Computed values

At the RPBE level, zinc-blende GaP [F4̄3m] shows a cell length a of 5.555 Å. When GaP (F-43m) is measured, a = 5.445 Å (sphalerite).

At the DFT (PBEsol) level, Co₃Pt₅ [P4/mmm] shows a cell length a of 2.692 Å, a c of 14.90 Å, a density ρ of 17.72 g/cm3, an average nearest-neighbor distance of 2.598 Å and a separation of the closest pair of atoms of 2.587 Å.

According to HSE06 hybrid DFT, ZrSnO4 [Cmmm] (at 8 GPa) has a cell length a of 6.687 Å, a b-axis length of 6.754 Å, a c of 3.187 Å, a density ρ of 6.321 g/cm3, an average nearest-neighbor distance of 2.044 Å and a minimum distance from Zr to its nearest neighbors of 2.066 Å.

At the r2SCAN meta-GGA level, ordered Ta₀.₅Nb₀.₅C [P4/nmm] shows a cell length a of 3.163 Å and a c of 8.940 Å.

At the DFT (PBEsol) level, Ru at the Fe position (Ru_Fe) in CoFe₂Ni₄ [I4/mmm] (25% Ru substitution) shows a cell length a of 2.472 Å, a c of 24.50 Å, a mean dopant–neighbour distance over the 12 closest atoms of 2.491 Å and an atomic volume change ΔΩ/Ω_0 of 1.057 %.

According to r2SCAN meta-GGA, gamma-CMo (+0.75% equibiaxial strain in (0001)) has a cell length a of 2.933 Å, a c of 2.809 Å, a density ρ of 8.567 g/cm3, an average nearest-neighbor distance of 2.200 Å, a minimum distance from Mo to its nearest neighbors of 2.200 Å and a longest Mo–neighbour distance in the first coordination sphere of 2.200 Å. Measurements on unstrained CMo (γ, hexagonal, P-6m2) find a = 2.901 Å and a density of 8.7 g/cm³.

At the LAK level, Cr₂MgO₄ [Fd3̄m] shows a cell length a of 8.397 Å. When Cr2MgO4 (Fd-3m) is measured, a = 8.334 Å (spinel).

At the r2SCAN meta-GGA level, Cd₄Hg₂STe₅ [P3m1] (+2% equibiaxial strain in (0001)) shows a cell length a of 4.662 Å, a c of 21.96 Å, a density ρ of 6.109 g/cm3, an average nearest-neighbor distance of 2.780 Å, a minimum distance from S to its nearest neighbors of 2.542 Å and a longest S–neighbour distance in the first coordination sphere of 2.752 Å.